DFT results

r²SCAN with spin–orbit coupling gives MgCd2O3 in Cmc2_1 (remark: The undoped crystal's own electrons and holes change the coefficient by 10 μV/K or more up to 10¹⁸ per cm³ at 900 K, and the second set's often at heavier doping and lower temperature too. Those values hang on the gap, and on giving electrons and holes the same relaxation time. r2SCAN usually makes a gap too narrow. HSE06 gives these bands a gap of 2.27 eV) a undoped Seebeck coefficient (900 K) of -634 μV/K.

r²SCAN predicts that Cs2KRhF6 in Fm-3m has a strongest infrared line of 502 cm-1, a strongest infrared line's intensity of 1237 km/mol, a total infrared intensity of 1685 km/mol and a highest polar longitudinal frequency of 549 cm-1.

BEEF-vdW predicts that the Sc_Ti defect (10-fold site) in Ti3Cu4 in I4/mmm (substitution level 1/15) (remark: doubtful: it includes the strain energy of another functional's geometry) has a substitution energy of -0.33 eV.

r²SCAN gives Ti10Si3As3 in P-62m an energy of formation of -0.89 eV per atom.